First-principles data

[r2SCAN+rVV10 shifted to the HSE06 gap] CeIn2PuSe4 in P2/m: refractive index at 589 nm (at 51° from b) = 3.07, refractive index at 589 nm (at 44° from c) = 3.11, refractive index at 589 nm (at 22° from a) = 3.19
[r2SCAN shifted to the HSE06 gap] monoclinic CuF2 in C2/m: refractive index at 589 nm (at 7° from c) = 1.67, refractive index at 589 nm (along b) = 1.67, refractive index at 589 nm (nearly perpendicular to the bc plane) = 1.70
[r2SCAN shifted to the HSE06 gap] triclinic Nb2O5 in P-1: refractive index at 589 nm (along a) = 2.26, refractive index at 589 nm (at 26° from b) = 2.26, refractive index at 589 nm (at 27° from c) = 2.32; vs experimental value: Nb2O5 (B, C2/c): refractive index = 2.64 (at 632.8 nm)
[r2SCAN shifted to the HSE06 gap] tetragonal Rb2PuO4 in I4/mmm: refractive index at 589 nm (across c) = 1.99, refractive index at 589 nm (along c) = 1.96
[r2SCAN shifted to the HSE06 gap] trigonal PbMgNpO6 in P-31c: refractive index at 589 nm (across c) = 2.32, refractive index at 589 nm (along c) = 2.23
[r2SCAN+rVV10 shifted to the HSE06 gap] orthorhombic BaYCuTe2S in Cmcm: refractive index at 589 nm (along a) = 3.10, refractive index at 589 nm (along b) = 3.17, refractive index at 589 nm (along c) = 2.98
[r2SCAN+rVV10 shifted to the HSE06 gap] trigonal MgTc2O8 in P-3m1: refractive index at 589 nm (across c) = 2.06, refractive index at 589 nm (along c) = 2.10
[r2SCAN+rVV10 shifted to the HSE06 gap] triclinic C18H15ClN2 in P-1: refractive index at 589 nm (at 44° from a) = 1.63, refractive index at 589 nm (at 31° from c) = 1.92, refractive index at 589 nm (at 30° from b) = 2.44
[r2SCAN+rVV10 shifted to the HSE06 gap] hexagonal Rb3Na2CuP2 in P63/mmc: refractive index at 589 nm (across c) = 2.83, refractive index at 589 nm (along c) = 3.50
[r2SCAN shifted to the HSE06 gap] In6Sn8S19 in P1: refractive index at 589 nm (at 17° from b) = 3.44, refractive index at 589 nm (at 39° from c) = 3.54, refractive index at 589 nm (at 20° from a) = 3.69
[r2SCAN+rVV10 shifted to the HSE06 gap] orthorhombic BaAuScTe2Se in Cmcm: refractive index at 589 nm (along a) = 3.57, refractive index at 589 nm (along b) = 3.47, refractive index at 589 nm (along c) = 3.77
[r2SCAN shifted to the HSE06 gap] KZnUN3 in P21/m: refractive index at 589 nm (at 27° from a) = 2.11, refractive index at 589 nm (along b) = 2.82, refractive index at 589 nm (at 46° from c) = 2.82
[r2SCAN+rVV10 shifted to the HSE06 gap] monoclinic HfBr4 in P2/c: refractive index at 589 nm (at 33° from a) = 2.05, refractive index at 589 nm (along b) = 2.08, refractive index at 589 nm (at 52° from c) = 2.15
[r2SCAN+U shifted to the HSE06 gap] In2GaVO6 in R3: refractive index at 589 nm (across c) = 2.12, refractive index at 589 nm (along c) = 2.05
[r2SCAN+rVV10 shifted to the HSE06 gap] monoclinic C2H2O4·2H2O in P21/c: refractive index at 589 nm (at 50° from c) = 1.52, refractive index at 589 nm (at 38° from a) = 1.58, refractive index at 589 nm (along b) = 1.61
[r2SCAN shifted to the HSE06 gap] rhombohedral CsTl2In3F12 in R-3m: refractive index at 589 nm (across c) = 1.57, refractive index at 589 nm (along c) = 1.60
[r2SCAN+rVV10 shifted to the HSE06 gap] Cs3NbCl7 in P4/mbm: refractive index at 589 nm (across c) = 1.79, refractive index at 589 nm (along c) = 1.81
[r2SCAN shifted to the HSE06 gap] trigonal ordered In0.25Ga0.75N in P3m1: refractive index at 589 nm (across c) = 2.49, refractive index at 589 nm (along c) = 2.59
[r2SCAN shifted to the HSE06 gap] monoclinic NdSbO4 in P21/c: refractive index at 589 nm (at 15° from a) = 1.97, refractive index at 589 nm (at 25° from c) = 2.01, refractive index at 589 nm (along b) = 2.02
[r2SCAN shifted to the HSE06 gap] monoclinic La2GeS5 in P21/c: refractive index at 589 nm (nearly perpendicular to the ab plane) = 2.58, refractive index at 589 nm (at 8° from a) = 2.68, refractive index at 589 nm (along b) = 2.71
[r2SCAN+rVV10 shifted to the HSE06 gap] triclinic C18H26N2O20Yb2 in P-1: refractive index at 589 nm (at 52° from b) = 1.47, refractive index at 589 nm (at 38° from b) = 1.62, refractive index at 589 nm (at 38° from a) = 1.65
[r2SCAN shifted to the HSE06 gap] CuGaZrS3 in Cmcm: refractive index at 589 nm (along a) = 3.75, refractive index at 589 nm (along b) = 3.34, refractive index at 589 nm (along c) = 3.84
[r2SCAN shifted to the HSE06 gap] Sr2ZnCoO2Se2 in P3m1: refractive index at 589 nm (across c) = 2.23, refractive index at 589 nm (along c) = 2.04
[r2SCAN shifted to the HSE06 gap] rhombohedral Sr3LuIrO6 in R-3c: refractive index at 589 nm (across c) = 2.08, refractive index at 589 nm (along c) = 2.24